At the r2SCAN meta-GGA level, tetragonal Ba2ScO3Cl (#129) shows a minimum optical phonon frequency ω_min at the Γ point (imaginary modes negative) of 43.18 cm⁻¹, a relative permittivity ε_r (electronic contribution, averaged over directions) of 3.763, a polarization-averaged long-wavelength refractive index of 1.940 and an optical birefringence (extraordinary minus ordinary) of -0.011.
At the SevenNet-l3i5 (machine-learned potential) level, tetragonal InAsO4 (indium arsenate) (#88) (using the BiAsO4 cell parameters) shows a minimum optical phonon frequency ω_min at the Γ point (imaginary modes negative) of -77.24 cm⁻¹.
According to PET-OMAD-S (machine-learned potential), chalcopyrite AgTlSe2 (#122) (under biaxial strain of -2.25% in the (100) plane) has a minimum optical phonon frequency ω_min at the Γ point (imaginary modes negative) of 25.16 cm⁻¹.
At the GGA-PBEsol level, tetragonal NbRh3Al2 (#123) (using the NbRh3Ga2 cell parameters) shows a minimum optical phonon frequency ω_min at the Γ point (imaginary modes negative) of 111.6 cm⁻¹.
According to PET-OMat-S (machine-learned potential), Y2C electride (R-3m) has a minimum optical phonon frequency ω_min at the Γ point (imaginary modes negative) of 130.2 cm⁻¹.
According to PET-OMat-S (machine-learned potential), cubic Fe2CoSn (#216) has a minimum optical phonon frequency ω_min at the Γ point (imaginary modes negative) of 176.6 cm⁻¹.
According to SevenNet-l3i5 (machine-learned potential), tetragonal CuHg2ScSe4 (#82) (using the CuHg2AlSe4 cell parameters) has a minimum optical phonon frequency ω_min at the Γ point (imaginary modes negative) of 17.98 cm⁻¹.
According to GGA-PBEsol, BaRu2Sn (R-3m) has a minimum optical phonon frequency ω_min at the Γ point (imaginary modes negative) of 47.94 cm⁻¹.
At the GAM level, rhombohedral BeMg3TeS3 (#160) shows a minimum optical phonon frequency ω_min at the Γ point (imaginary modes negative) of 107.3 cm⁻¹, a relative permittivity ε_r (electronic contribution, averaged over directions) of 4.539 and a polarization-averaged long-wavelength refractive index of 2.131.
According to GGA-PBEsol, Sr2TiO3F2 (P4/nmm) has a minimum optical phonon frequency ω_min at the Γ point (imaginary modes negative) of 51.12 cm⁻¹, a relative permittivity ε_r (electronic contribution, averaged over directions) of 3.695, a polarization-averaged long-wavelength refractive index of 1.922 and an optical birefringence (extraordinary minus ordinary) of -0.169.
According to PET-OMAD-S (machine-learned potential), rhombohedral LiLaAg2 (#166) has a minimum optical phonon frequency ω_min at the Γ point (imaginary modes negative) of 90.35 cm⁻¹.
According to GGA-PBEsol, Lu3HfPd4 (Cm) (+0.8% uniaxial strain along [001]) has a minimum optical phonon frequency ω_min at the Γ point (imaginary modes negative) of 24.19 cm⁻¹.
At the GGA-PBEsol level, rhombohedral In2Al5As4P3 (#160) (under biaxial strain of -1% in the (0001) plane) shows a minimum optical phonon frequency ω_min at the Γ point (imaginary modes negative) of 32.42 cm⁻¹.
According to MACE-MPA-0 (machine-learned potential), rhombohedral MgCd4Se2Te3 (#160) has a minimum optical phonon frequency ω_min at the Γ point (imaginary modes negative) of 20.77 cm⁻¹.
According to GGA-PBEsol, PbGeAs2 (I-42d) (remark: doubtful: differences from other cells or methods may come from unequal k-meshes, smearings or other settings) has a minimum optical phonon frequency ω_min at the Γ point (imaginary modes negative) of 29.98 cm⁻¹.
According to PET-MAD-S 1.6 (machine-learned potential), monoclinic Zr3Ti6CN2 (#12) (under biaxial strain of +0.8% in the (001) plane) has a minimum optical phonon frequency ω_min at the Γ point (imaginary modes negative) of 132.5 cm⁻¹.